Computed values

Compound	Space group	Method	E_hull [meV atom⁻¹]	Mass density [g/cm^3]	lab value
CrCl3·6H2O	R-3c, #167	r2SCAN+U+rVV10	0.0	1.89	density 1.79 g/cm³ ([Cr(H2O)6]Cl3 isomer)